Simulation summary

[MS1] Pt₂Si₃ [P6₃/mmc]: atomic volume = 15.8 Å³/atom